DFT-r2SCAN run on B3 N4 Sc1 (Amm2), Imm2 site ordering (remark: doubtful: a label or description may not fit the structure that was computed) finished: absorption index k at 193 nm = 1.007